DFT results

Within PET-OMat-S (machine-learned potential), orthorhombic BaHgFeAs2 in F222 is found to have a cell volume V of 492.8 Å³ and a number of atoms in the cell of 20.